We ran r²SCAN on Sc2B3C (Pmm2, #25) and found that its V_zz at the C nucleus is 0.56 ×10²¹ V/m² and its EFG asymmetry parameter η at the C site is 0.00.
We ran r2SCAN with spin–orbit coupling on Ru2ZrSi (Fm-3m, #225) (remark: The undoped crystal's own electrons and holes change the coefficient by 10 μV/K or more up to 10¹⁹ per cm³ at 600 K and up to 10¹⁹ at 900 K, and the second set's often at heavier doping and lower temperature too. Those values hang on the gap, and on giving electrons and holes the same relaxation time. HSE06 gives these bands a gap of 0.89 eV) and found that its intrinsic Seebeck coefficient at 300 K with DOS scattering is 588 μV/K, its intrinsic Seebeck coefficient at 600 K with DOS scattering is 292 μV/K and its intrinsic Seebeck coefficient at 900 K with DOS scattering is 203 μV/K.
When Ba4PtPd (C2/m) is calculated with PBEsol, the calculated electronic band gap is 0.00 eV.
When ZnY3C (Pm-3m, #221) is calculated with r²SCAN, the calculated density is 4.913 g cm⁻³, the avg. NN distance r_NN is 2.643 Å, the unit-cell edge length a is 4.881 Å and the mean bond length between the Zn site and its 12 nearest neighbours is 3.452 Å.
When Au(111) (Fm-3m) grown on Na2PtO2(001) (Immm) is calculated with r2SCAN+rVV10, the smallest cross-interface atomic separation is 2.86 Å and the interface dipole is 2.48 eV.
We ran r2SCAN+DMFT at 600 K, paramagnetic on Ni5O8 (R-3m, #166) and found that its max. local √⟨m_z²⟩ (DMFT) is 1.89 μ_B and its maximum persistent local magnetic moment along one axis in the paramagnetic state (DMFT) is 1.84 μ_B.
We ran r²SCAN on CaMg2Cu (Cmcm, #63) and found that its calculated electronic band gap is 0.00 eV.
We ran PBEsol+U on orthorhombic CaVO3 (Pnma, #62) and found that its electronic dielectric constant is 9.07, its ionic dielectric constant is 43.5, its refractive index n is 3.01, its optical birefringence is 0.377, its sub-bandgap reflectance is 0.251 and its electronic dipole polarizability is 9.26 Å³ per formula unit.
In experiments on ZrSi (phase not stated), the density is 5.56 g/cm³ (X-ray). When beta-ZrSi (Cmcm) is calculated with derived from the RPA on the volume (on r2SCAN's orbitals), the RPA mass density is 5.67 g cm⁻³.
We ran r2SCAN+rVV10 with HSE06 band edges on Aea2 Si2CN4(100) on Fm-3m SrSe(100) and found that its valence band offset of the film with respect to the substrate is -0.880 eV and its conduction band offset of the film with respect to the substrate is 1.95 eV.
We ran r2SCAN+rVV10 with HSE06 band edges on a magnesium interstitial in MgBe2Te3 (Cc, #9) and found that its (2+/+) CTL above the VBM is 2.00 eV and its (2+/+) CTL below the CBM is 0.76 eV.
When a sulfur interstitial in 1T-PtS2 (P-3m1, #164) (in the growth that favours it most) is calculated with r2SCAN+rVV10 with HSE06 band edges (remark: further charges may be stable), the formation energy with the Fermi level at midgap is 1.97 eV.
We ran r2SCAN+rVV10 on Ir2Si(001) (Pnma) grown on CaCd2As2(0001) (P-3m1) and found that its smallest cross-interface atomic separation is 2.59 Å and its interface dipole is 1.02 eV.
When half-Heusler YPtSb is calculated with r²SCAN, the K_0 is 108 GPa.
When Sr2GeO4 (P21/c, #14) is calculated with r²SCAN, the modulus of elasticity in shear is 43.2 GPa, the E-modulus is 111 GPa, the Poisson's coefficient ν is 0.29, the calculated density is 4.96 g cm⁻³, the modulus of hydrostatic compression is 87.4 GPa and the elastic anisotropy (universal index) is 0.34.
When Ba6Bi2AsN (P21/c) is calculated with HSE06, the calculated electronic band gap is 1.12 eV.
We ran HSE06 on NaLiFeCl4 (Imma, #74) and found that its calculated electronic band gap is 3.71 eV.
We ran r²SCAN on Rb2SrCaAs2 (P-4m2, #115) and found that its K_0 is 21 GPa.
When NiCo5Se8 (F-43m, #216) is calculated with r²SCAN, the logarithmic volume derivative of the magnetic moment is 3.39 and the modulus of hydrostatic compression is 90.2 GPa.
When SrGeF6 (R-3m) is calculated with r²SCAN, the hole eff. mass (directional harmonic avg.) is 2.781 m_0.
When La2Pt2Ga (C2/c, #15) is calculated with r²SCAN, the 5d orbital population per La atom (occupied states) is 2.1, the occupied La 5d band centre relative to E_F is -2.68 eV, the 4f orbital population per La atom (occupied states) is 0.2, the occupied La 4f band centre relative to E_F is -2.32 eV, the 5d orbital population per Pt atom (occupied states) is 8.9 and the occupied Pt 5d band centre relative to E_F is -3.65 eV.
We ran r²SCAN on Ni2Pt3Cu (P4/mmm, #123) and found that its mean imaginary dielectric constant ε₂ due to interband transitions at wavelengths of 800 to 2500 nm is 49.
When Ti3VFe8 (R3m, #160) is calculated with r²SCAN, the modulus of elasticity in shear is 83.6 GPa, the E-modulus is 210 GPa, the Poisson's coefficient ν is 0.26, the calculated density is 6.77 g cm⁻³, the modulus of hydrostatic compression is 143 GPa and the elastic anisotropy (universal index) is 0.54.
We ran r²SCAN on Sc2CoCuSn2 (P3m1, #156) and found that its (ρλ)_max (worst transport axis) is 53.0 ×10⁻¹⁶ Ω m².